Compound  Symmetry  Theory  Density [g/cm³]  Cohesive energy [eV/atom]
K2OsTaO6  P4/mmm, tetragonal  DFT (r2SCAN)  7.40  5.68